First-principles data

rhombohedral Rb4PoS (space group R-3m) by r2SCAN+rVV10 → effective mass of electrons in the (001) plane 0.31 m_e, effective mass of electrons along the crystallographic c axis 0.30 m_e
monoclinic Li4MnHfO6 (space group C2) by r2SCAN+U → effective electron mass at 7° to the [101] direction 1.2 m_e, effective electron mass in the b direction 3.3 m_e, effective electron mass at 7° to the [10−1] direction 16 m_e
monoclinic Cs2LuP2S7 (space group C2) by r2SCAN+rVV10 → effective electron mass in the b direction 0.46 m_e, electron effective mass at 3° from the c axis 3.0 m_e, CB effective mass me* at 3° from the a* direction 3.2 m_e
Cs2Li2NiF6 (space group C2/m) by r2SCAN+U → effective electron mass along a* 4.2 m_e, effective electron mass in the b direction 33 m_e, effective mass of electrons along the crystallographic c axis 45 m_e